First-principles data

formula	space group	method	result
rhombohedral K4NaCe3Se8	R-3m	r2SCAN+rVV10	volume of the unit cell (hexagonal axes, 48 atoms) 1436 Å³; volume per atom 29.91 Å³
cubic ZnCoCr4O8	F-43m	r2SCAN+U	volume of the unit cell 580.2 Å³; number of formula units Z 4
Ge3N4	I-43d	MACE-MPA-0 (machine-learned potential)	volume of the unit cell (28 atoms) 329.9 Å³; volume per atom 11.78 Å³
TbPdTl	P-62m	r²SCAN	volume of the unit cell (Z = 3) 199.3 Å³